Computed values

| Crystal | Symmetry | System | Method | Remark | Result |
|---|---|---|---|---|---|
| rhombohedral CdPb3Se3Te | #160 | - | optB88-vdW | - | frequency of the lowest Γ-point optical mode (negative values denote imaginary frequencies) 22.16 cm^-1 |
| orthorhombic Al2PtRh | #65 | - | GGA-PBEsol | - | frequency of the lowest Γ-point optical mode (negative values denote imaginary frequencies) 50.60 cm^-1 |
| orthorhombic Hg4MgSeTe4 | #44 | - | PET-OMAD-S (machine-learned potential) | - | frequency of the lowest Γ-point optical mode (negative values denote imaginary frequencies) 11.31 cm^-1 |
| orthorhombic BiGaO4 | #65 | - | r²SCAN | doubtful | frequency of the lowest Γ-point optical mode (negative values denote imaginary frequencies) 91.24 cm^-1 |
| tetragonal AlIr2Ti | #139 | - | GGA-PBEsol | - | frequency of the lowest Γ-point optical mode (negative values denote imaginary frequencies) 125.2 cm^-1; 300 K lattice-scattering resistivity in the basal plane 192.2 μΩ-cm; c-axis resistivity due to electron-phonon scattering at 300 K 7.787 μΩ-cm; electron-phonon coupling strength λ 0.367; electron mean free path λ (300 K) 9.211 nm |
| tetragonal GaZn2YMg | #119 | - | PET-OMat-S (machine-learned potential) | - | frequency of the lowest Γ-point optical mode (negative values denote imaginary frequencies) 86.31 cm^-1 |
| trigonal V3S5Se | #156 | - | rVV10 | - | frequency of the lowest Γ-point optical mode (negative values denote imaginary frequencies) 25.31 cm^-1 |
| CoZnSn2O6 | R3 | - | HISS | - | frequency of the lowest Γ-point optical mode (negative values denote imaginary frequencies) 128.1 cm^-1 |
| FeNi2HgN | P4/mmm | - | GGA-PBEsol | - | frequency of the lowest Γ-point optical mode (negative values denote imaginary frequencies) 129.8 cm^-1 |
| NaBiSe2 | R-3m | - | r²SCAN | - | frequency of the lowest Γ-point optical mode (negative values denote imaginary frequencies) 65.79 cm^-1; orientationally averaged electronic relative permittivity ε_r,∞ 9.198; directionally averaged long-wavelength refractive index 3.033 |
| tetragonal In4AuPd | #123 | - | r²SCAN | - | frequency of the lowest Γ-point optical mode (negative values denote imaginary frequencies) 68.58 cm^-1 |
| Mo2Ru3Ni | P3m1 | +1.5% shear strain between [11-20] and [1-100] | GGA-PBEsol | - | frequency of the lowest Γ-point optical mode (negative values denote imaginary frequencies) 66.72 cm^-1 |
| tetragonal In2ZnSe4 | #111 | -2% isotropic strain within the (001) plane | HISS | - | frequency of the lowest Γ-point optical mode (negative values denote imaginary frequencies) 59.64 cm^-1 |
| tetragonal Pd2SrGeP | #107 | - | HSE | - | frequency of the lowest Γ-point optical mode (negative values denote imaginary frequencies) 70.96 cm^-1 |
| trigonal HgCd3Te4 | #156 | - | GGA-PBEsol | - | frequency of the lowest Γ-point optical mode (negative values denote imaginary frequencies) 19.95 cm^-1; lattice thermal conductivity (κ_xx + κ_yy + κ_zz)/3 at 300 K 2.291 W m⁻¹ K⁻¹; lattice thermal conductivity perpendicular to the c axis at 300 K 2.380 W m⁻¹ K⁻¹; κ_L along the c axis at 300 K 2.113 W m⁻¹ K⁻¹; Tr(κ_L)/3 at 300 K with zero isotopic mass variance 2.311 W m⁻¹ K⁻¹ |
| hexagonal diamond Si | #194 | +1% isotropic strain within the (11-20) plane | spline MEAM (force field) | - | frequency of the lowest Γ-point optical mode (negative values denote imaginary frequencies) 147.2 cm^-1 |